First-principles data

At the DFT-r2SCAN level, La2MgAl (Fm-3m) shows a shear modulus of 26.1 GPa, an elastic modulus (E) of 64.8 GPa, a Poisson coefficient of 0.24, a mass per unit volume of 4.67 g cm⁻³, a bulk modulus of elasticity of 41.8 GPa and an A$_U$ of 1.9.

According to DFT-r2SCAN, HfIn$_2$Pt$_9$ (P4/mmm) has a shear modulus of 81.2 GPa, an elastic modulus (E) of 218 GPa, a Poisson coefficient of 0.34, a mass per unit volume of 18.6 g cm⁻³, a bulk modulus of elasticity of 227 GPa and an A$_U$ of 0.25.

At the r2SCAN+rVV10 level, beta-V2O5 (P21/m) shows a shear modulus of 47.7 GPa, an elastic modulus (E) of 115 GPa, a Poisson coefficient of 0.21, a mass per unit volume of 3.87 g cm⁻³, a bulk modulus of elasticity of 43.9 GPa and an A$_U$ of 2.9. Experiment gives V2O5 (Pmmn) a bulk modulus of 50 GPa. Experiment gives V2O5 (rhombic, Pmmn) a density of 3.357 g/cm³ (291 K).

According to DFT-PBEsol, Si$_3$Ti$_2$ (Fmmm) has a shear modulus of 105 GPa and an elastic modulus (E) of 252 GPa.

At the DFT-r2SCAN level, BaCuO$_6$Se$_2$ (P2$_1$/c) shows a shear modulus of 21.1 GPa, an elastic modulus (E) of 53.6 GPa, a Poisson coefficient of 0.27, a mass per unit volume of 4.83 g cm⁻³, a bulk modulus of elasticity of 37.9 GPa and an A$_U$ of 0.78.

At the DFT-r2SCAN level, CdO$_2$Rb$_2$ (Pbcn) shows a shear modulus of 14.2 GPa, an elastic modulus (E) of 38.4 GPa, a Poisson coefficient of 0.35, a mass per unit volume of 4.94 g cm⁻³, a bulk modulus of elasticity of 42.4 GPa and an A$_U$ of 1.0.

At the r2SCAN+rVV10 level, GdBi31O16Se32 (P4mm) shows a shear modulus of 25 GPa and an elastic modulus (E) of 66 GPa.

At the DFT-r2SCAN level, Cu$_3$NiSc$_2$ (R-3m) shows a shear modulus of 54.3 GPa, an elastic modulus (E) of 142 GPa, a Poisson coefficient of 0.31, a mass per unit volume of 6.53 g cm⁻³, a bulk modulus of elasticity of 127 GPa and an A$_U$ of 0.32.